Computed values

formula; space group; case; method; highest direction-averaged hole power factor (PF), modeled by a fit to full matrix elements [μW/(cm K²)]
Cd3BeS4; P-43m; carriers: holes; a model fitted to full electron-phonon transport (PBEsol, on bands fitted to HSE06's, with spin-orbit coupling); 20
realgar (As4S4); P21/c; -; a model fitted to full electron-phonon transport (PBEsol, on bands fitted to HSE06's); 6.8
ilmenite-type ZnGeO3; R-3; -; a model fitted to full electron-phonon transport (PBEsol, on bands fitted to HSE06's); 9.9